| formula | symmetry | system | functional | remark | result |
|---|---|---|---|---|---|
| Na4BaSb2 | R-3m, #166 | - | GW (G₀W₀@PBEsol) | - | computed min. direct gap 1.440 eV |
| NaTl2RhCl6 | Fm-3m, #225 | - | r2SCAN+rVV10 | - | formation energy per atom -1.29 eV/atom |
| Ni4AmO8 | C2/m | - | r2SCAN+U | - | energy above the convex hull 122 meV atom⁻¹; crystallographic density D_x 6.56 g cm⁻³; heat of formation with spin-orbit effects included -1.405 eV/atom |
| Na3RbAg2Bi2 | Pm, #6 | - | r2SCAN | - | volume per atom 30.8 Å³/atom |
| ZrPt2S2Se4 | Cm, #8 | - | rVV10 | - | lowest zone-centre optic mode frequency (negative when imaginary) 41.79 cm⁻¹ |
| Ba3Ir4Si16 | I4/mmm, #139 | - | r2SCAN | - | free-carrier plasma energy without interband screening 3.32 eV; minimum unscreened plasma energy over polarizations 2.99 eV; energy of the lowest plasmon mode 15.45 eV; plasmonic figure of merit −ε′/ε″ at 633 nm 0.08; solar absorptivity of the opaque material 41 %; visible transmittance T_vis at a film thickness of 10 nm 31 % |
| MgPdCuZn | F-43m, #216 | - | r2SCAN | - | electron occupation of the 4d subshell per palladium atom 9.6; occupied Pd 4d band centre relative to E_F -3.36 eV; electron occupation of the 3d subshell per copper atom 9.8; occupied Cu 3d band centre relative to E_F -3.11 eV; electron occupation of the 3d subshell per zinc atom 10; occupied Zn 3d band centre relative to E_F -7.41 eV |
| Nb5Ru6In | P2/m | - | r2SCAN | - | real permittivity ε′ at 633 nm 13; ε″(633 nm) 32 |
| 1T-hafnium disulphide | - | pressure: 2 GPa | DD-PBE0 | - | computed min. direct gap 2.415 eV |
| Ba2SrMn2O8 | R-3m, #166 | - | LDA | - | largest local spin magnetic moment μ_spin 1.546 Bohr magnetons |
| ZrNiAl | P-62m, #189 | - | r2SCAN | metallic, and in good metals electrons carry most of the heat | K/μ 1.91; longitudinal sound velocity v_L 6.38 km/s; transverse wave speed c_T 3.55 km/s; mean sound speed 3.95 km/s; Debye characteristic temperature 468 K; minimal lattice thermal conductivity (k_min) 1.2 W/m·K |
| BiZn2VO6 | P-1, #2 | - | r2SCAN | - | energy offset between the first and second valence bands 0.01 eV |
| MgZrGa6 | P4/mmm, #123 | neutral antisite Ga on the Mg sublattice, 32-atom supercell, referenced to the pure elements | MACE-MPA-0 (machine-learned potential) | - | formation enthalpy 0.51 eV |
| Cd2Te3O8 | C2/c | temperature: 900, bands: hse06, carriers: holes, doping: 19 | perturbation theory (r2SCAN) | - | clamped-ion permittivity ε_∞ used for AMSET transport calculations 3.7 |
| β-AlGaO3/β-Al1.25In0.25Ga0.5O3 on β-Ga2O3(−201) | - | - | a dielectric-dependent hybrid + spin-orbit coupling | - | CBM of β-Al1.25In0.25Ga0.5O3 relative to β-AlGaO3 -0.030 eV; computed band gap of β-AlGaO3 6.054 eV; computed band gap of β-Al1.25In0.25Ga0.5O3 5.958 eV |
| calcite lutetium orthoborate | - | - | HSE06 | - | formation energy per atom -3.20 eV/atom |
| BaPb3Dy2Ta2O12 | P2_1, #4 | - | r2SCAN | - | modulus of rigidity 59 GPa; Young's modulus 152 GPa |
| Fe3CrV4O16 | C2, #5 | - | r2SCAN+U | - | B_0 151 GPa |
| MgZrCo4 | F-43m, #216 | - | r2SCAN | - | local magnetic moment on Mg -0.07 Bohr magnetons; local magnetic moment on Zr -0.42 Bohr magnetons; local magnetic moment on Co 1.64 Bohr magnetons |
| BiCoO3 (bismuth cobaltate) | Pnma, #62 | - | r2SCAN+U | - | energy separation to the next valence band of the same spin 0.24 eV |
| TeSO4 | Ima2, #46 | missing O atom, crystallographic site 8c, frac. coords. [0.07, 0.64, 0.5] | r2SCAN with HSE06 band edges | By its imaginary polar vibration the perfect crystal would distort at 0 K, and these numbers are for the undistorted form | double acceptor level (-/2-) above E_v 2.84 eV; double acceptor level (-/2-) below E_c 1.52 eV |
| SrPtIrO6 | P312, #149 | - | r2SCAN | - | average volume of strontium atoms by Bader partitioning 17.7 Å^3; average volume of platinum atoms by Bader partitioning 12.6 Å^3; average volume of iridium atoms by Bader partitioning 11.1 Å^3; average volume of oxygen atoms by Bader partitioning 14.2 Å^3 |
| Bi2(SO4)3 (bismuth sulphate) | C2/c, #15 | - | HSE06 | - | computed band gap 6.00 eV |
| Nd2IrAg | P2_1/m, #11 | wavelength: 300, thickness: 10 | r2SCAN, for the best-conducting or the mean polarisation | above a zero of ε1 at 1.61 eV that is too damped to count | lowest plasmon energy (best-conducting or mean polarization) 11.92 eV |